Computed values

## h-boron nitride, complex of a N-site vacancy and a Mg atom occupying a B lattice site (VN–MgB)
HSE06 results
binding energy (positive if they attract) (Mg_B(0) + v_N(+1) → Mg_B–v_N(+1)): 3.71 eV
binding energy (positive if they attract) (Mg_B(-1) + v_N(+1) → Mg_B–v_N(0)): 4.75 eV
binding energy (positive if they attract) (Mg_B(-1) + v_N(0) → Mg_B–v_N(-1)): 3.77 eV
binding energy (positive if they attract) (Mg_B(-1) + v_N(-1) → Mg_B–v_N(-2)): 2.64 eV

## RhPd2Pt (space group No. 123)
r2SCAN results
interband ε2 (3 eV): 12
interband ε2 (5 eV): 4.1

## lead metastannate (space group No. 148), at a pressure of 3 GPa
r2SCAN results
remark: without LO-TO splitting
highest zone-center phonon: 646 cm-1

## MgMnPt2N (space group No. 123)
MACE-MPA-0 (machine-learned potential) results
remark: not the ground state
bulk modulus: 141 GPa